Calculated properties

Crystal, Space group, Theory, Remark, Total magnetic moment [μB per formula unit]
IrSc2Lu4O12, "P1, triclinic", r²SCAN+D3(BJ), another spin order may be lower, 3.00
SnGeSe3, C2/m, rev-vdW-DF2, -, 0.00
TiLa3O, "Pm-3m, cubic", r²SCAN+rVV10, -, 0.00
AlSi6As, "P3m1, trigonal", DFT (r2SCAN), -, 0.00